Computed values

1. K2W2O7 in P21/c: r²SCAN weighted surface energy γ̄ (Wulff shape) 0.38 J m-2, fraction of the Wulff shape covered by the predominant {hkl} family 51 %, degree of flatness of the equilibrium particle shape 2.28, elongation of the equilibrium crystal habit 1.19, particle sphericity from the Wulff construction 0.80, E_f of a 5 nm nanoparticle -2.344 eV atom⁻¹